With DFT-HSE06, we obtain for monoclinic Cu3S8Ta2Tl3 in C2 a calculated band gap of 2.74 eV.